Calculated properties

compound; space group; system; functional; remark; result
Zr2Ni3Al5; Cmc21; (010) surface; RPBE; -; "adsorption energy of H by RPBE -0.68 eV; adsorption energy of CO by RPBE -2.175 eV; adsorption energy of H less that of CO by RPBE 1.49 eV"
barium palladium phosphide BaPd4P2; P4_2/mnm, tetragonal; (101) surface plane; RPBE; -; adsorption energy of H by RPBE -0.26 eV
tetragonal WSi2; I4/mmm; (110) surface; RPBE; -; adsorption energy of H by RPBE -0.28 eV
potassium molybdenum telluride KMo3Te3; P6_3/m, hexagonal; (10-10) surface plane; RPBE; relaxed again to a volume 10% larger than its try's; "adsorption energy of H by RPBE 0.89 eV; adsorption energy of OH by RPBE 0.07 eV; adsorption energy of H less that of OH by RPBE 0.82 eV"